Calculated properties

tungstenite (WS₂) in P6₃/mmc was studied in SevenNet-l3i5+D3(BJ) (machine-learned potential), where its unit cell volume (Z = 2) equals 105.1 Å³ and its volume per atom equals 17.52 Å³.
Within r²SCAN, trigonal Mg₂GeSeBr₂Cl₂ in P3m1 is found to have a unit cell volume (Z = 1) of 213.1 Å³ and a volume per atom of 26.64 Å³.
Within r²SCAN, cubic SiB₄P₃ in P-43m is found to have a unit cell volume (Z = 1) of 95.28 Å³.
Within GGA-PBE, rhombohedral Sn₂C₃Si₃ in R3m is found to have a unit cell volume (hexagonal axes, 24 atoms) of 418.7 Å³ and a volume per atom of 17.45 Å³.
tetragonal Al₈Ag in I4/mmm was studied in r²SCAN, where its unit cell volume (18 atoms) equals 290.2 Å³ and its volume per atom equals 16.12 Å³.
KRb2Cu3AsP in R3m was studied in r²SCAN+D3(BJ)-ATM, where its unit cell volume (hexagonal axes, 24 atoms) equals 607.0 Å³ and its volume per atom equals 25.29 Å³.
Within rev-vdW-DF2, monoclinic GaAl₂InTeSe₃ in Cm is found to have a unit cell volume of 453.1 Å³, a number of atoms in the cell of 16 and a volume per atom of 28.32 Å³.
RbO in Immm was studied in RPBE, where its unit cell volume (8 atoms) equals 200.8 Å³.
rhombohedral VAu₃S₃Se in R3m was studied in MACE-MPA-0 (machine-learned potential), where its unit cell volume (hexagonal axes, 24 atoms) equals 642.1 Å³.
beta-MnO₂ in P4₂/mnm was studied in vdW-DF (remark: not the ground state), where its unit cell volume equals 59.02 Å³ and its number of formula units Z equals 2.
Within r²SCAN, cubic PtRuLa₂ in Pm-3m is found to have a unit cell volume of 374.1 Å³, a number of formula units Z of 4 and a volume per atom of 23.38 Å³.
Within OFR2, Nb2C in Pnma is found to have a unit cell volume of 167.8 Å³ and a number of formula units Z of 4.
Within SevenNet-l3i5 (machine-learned potential), orthorhombic In₃Rh₃Nb₃LiNa₂ in Imm2 (remark: doubtful: it relaxed to a cell whose proportions differ from the given one's by over 8%) is found to have a unit cell volume of 414.2 Å³ and a number of formula units Z of 2.
Within GGA-PBE, AlTi₃C₂ MAX phase is found to have a unit cell volume (12 atoms) of 153.5 Å³.
Within r²SCAN, Ba2Ag3Ga4Al in P-4m2 is found to have a unit cell volume of 232.2 Å³, a number of atoms in the cell of 10 and a volume per atom of 23.22 Å³.
monoclinic Ta₂Mn₃O₈ in C2/c was studied in PBE+U, where its unit cell volume (52 atoms) equals 704.6 Å³ and its volume per atom equals 13.55 Å³.
Within GGA-PBEsol, AgAuIn2Te8 in P-1 is found to have a unit cell volume of 333.6 Å³ and a number of atoms in the cell of 12.
antiperovskite Mn3InN in Pm-3m was studied in GGA-PBEsol, where its unit cell volume (5 atoms) equals 55.83 Å³ and its volume per atom equals 11.17 Å³.
monoclinic CrCe₂Rb₃S₆ in C2/m was studied in r²SCAN+rVV10, where its unit cell volume equals 644.6 Å³ and its number of formula units Z equals 2.
cubic GaIrFeHf in F-43m was studied in GGA-PBEsol, where its unit cell volume (16 atoms) equals 229.1 Å³.
orthorhombic ScTbO₃ in Pnma was studied in LDA, where its unit cell volume equals 235.6 Å³, its number of formula units Z equals 4 and its volume per atom equals 11.78 Å³.
Within GGA-PBEsol, tetragonal FeMn₂Ti₃ in P4/mmm is found to have a unit cell volume (6 atoms) of 75.83 Å³.
Within r²SCAN, chalcopyrite CdGeAs2 in I-42d is found to have a unit cell volume (Z = 4) of 404.3 Å³.
Within HSE12, trigonal Nb₆CN₂ in P312 is found to have a unit cell volume (9 atoms) of 120.0 Å³ and a volume per atom of 13.34 Å³.